Simulation summary

orthorhombic Sr2Ni7P4 (Pmn21) was studied in r2SCAN meta-GGA, where its cell volume (Z = 2) equals 380.6 Å³.
Within r2SCAN meta-GGA, rhombohedral W5Zn2C4 (R3m) is found to have a volume of the unit cell (hexagonal axes, Z = 3) of 388.1 Å³ and a volume per atom of 11.76 Å³.
Within SevenNet-l3i5 (machine-learned potential), MgPb2S2Se (Immm) is found to have a unit cell volume of 299.1 Å³, a number of atoms in the cell of 12 and a volume per atom of 24.93 Å³.
Within r2SCAN+D4, cubic Rb (elemental rubidium) (Im-3m) is found to have a cell volume of 187.2 Å³, a number of atoms in the cell of 2 and a volume per atom of 93.61 Å³.
monoclinic PtCd2Ag2 (Cm) was studied in PET-OMAD-S (machine-learned potential), where its unit cell volume equals 171.6 Å³ and its number of atoms in the cell equals 10.
rhombohedral Co2Ni2Ag (R-3m) was studied in GGA-PBEsol, where its volume of the unit cell (hexagonal axes, Z = 3) equals 176.9 Å³ and its volume per atom equals 11.79 Å³.
Within r2SCAN meta-GGA, TiPdPtIn (F-43m) is found to have a unit cell volume (16 atoms) of 263.8 Å³.
tetragonal LaCuGa6 (P4/mmm) was studied in r2SCAN meta-GGA, where its unit-cell volume equals 148.4 Å³, its number of atoms in the cell equals 8 and its volume per atom equals 18.55 Å³.
orthorhombic Sn2ZnO3 (Pmmn) was studied in MACE-MPA-0+D3(BJ) (machine-learned potential), where its unit cell volume (Z = 2) equals 214.6 Å³.
orthorhombic Cu12Sn2SiGe (Fmm2) was studied in GGA-PBE, where its unit-cell volume equals 870.7 Å³ and its number of formula units Z equals 4.
Within r2SCAN+rVV10, orthorhombic Sc2NiAs (Amm2) is found to have a unit-cell volume of 139.9 Å³ and a number of formula units Z of 2.
monoclinic Mo2STe3 (Pm) was studied in rev-vdW-DF2, where its unit-cell volume equals 143.2 Å³ and its number of formula units Z equals 1.
Within RPBE, cubic CsRbPtCl6 (F-43m) is found to have a unit cell volume (36 atoms) of 1155 Å³.
Within GGA-PBE, trigonal Co4Rh3Al7 (P3m1) is found to have a unit-cell volume (14 atoms) of 189.9 Å³ and a volume per atom of 13.56 Å³.
Within vdW-DF3-opt2, tetragonal BeAu2GeO4 (I-4) is found to have a volume of the conventional unit cell of 193.7 Å³ and a number of formula units Z of 2.
Within r2SCAN meta-GGA, tetragonal TlAu2Te2 (I4/mmm) is found to have a cell volume (Z = 2) of 276.0 Å³ and a volume per atom of 27.60 Å³.
tetragonal La2Ru2SnSi (P4mm) was studied in GGA-PBEsol, where its volume of the conventional unit cell (6 atoms) equals 135.0 Å³.
Within DFT-LDA, hexagonal TiSTe (P63mc) is found to have a volume of the unit cell (6 atoms) of 131.4 Å³.
orthorhombic GaNbO4 (gallium orthoniobate) (Pnc2) was studied in GGA-PBEsol, where its volume of the conventional unit cell (Z = 2) equals 127.4 Å³ and its volume per atom equals 10.62 Å³.
Within r2SCAN meta-GGA, hexagonal MgWN2 (P63/mmc) is found to have a volume of the conventional unit cell of 77.64 Å³ and a number of formula units Z of 2.
Within WC, monoclinic Mg2HfO4 (C2/m) is found to have a unit cell volume (Z = 2) of 179.2 Å³.
Within vdW-DF, delafossite AgAlO2 (R-3m) is found to have a unit cell volume (hexagonal axes) of 142.7 Å³ and a number of formula units Z of 3.
Within SevenNet-l3i5 (machine-learned potential), monoclinic Sn2Si2SO7 (Cm) is found to have a unit cell volume of 327.4 Å³ and a number of atoms in the cell of 24.
Within MACE-MPA-0 (machine-learned potential), tetragonal MnFe8Co3Pd4 (P4mm) is found to have a volume of the conventional unit cell of 205.5 Å³ and a number of atoms in the cell of 16.
Within HSE06 hybrid DFT, tetragonal AlHf2Ti (P4/mmm) is found to have a cell volume V (4 atoms) of 78.09 Å³.
hexagonal ScCuIn (P-62m) was studied in GGA-PBEsol, where its volume of the unit cell equals 161.6 Å³ and its number of formula units Z equals 3.
Within r2SCAN meta-GGA, orthorhombic Ba7Y3O2 (Cmmm) (remark: doubtful: it relaxed to a cell whose proportions differ from the given one's by over 8%) is found to have a unit-cell volume of 939.7 Å³, a number of atoms in the cell of 24 and a volume per atom of 39.15 Å³.
Within GGA-PBEsol, hexagonal NaAlSi (P-6m2) is found to have a cell volume V of 70.42 Å³, a number of atoms in the cell of 3 and a volume per atom of 23.47 Å³.
monoclinic Na4PtHf4N6 (P2/m) was studied in r2SCAN meta-GGA, where its unit-cell volume (Z = 1) equals 224.7 Å³ and its volume per atom equals 14.98 Å³.
Within HSE06+D3, rhombohedral SbTeI (antimony telluride iodide) (R-3) is found to have a volume of the unit cell (hexagonal axes) of 2046 Å³ and a number of formula units Z of 18.
cubic Ti3SbN (Pm-3m) was studied in r2SCAN meta-GGA, where its unit-cell volume equals 74.10 Å³, its number of formula units Z equals 1 and its volume per atom equals 14.82 Å³.
Within r2SCAN meta-GGA, BaBeSiO2F4 (P21) is found to have a volume of the conventional unit cell of 1041 Å³ and a number of formula units Z of 8.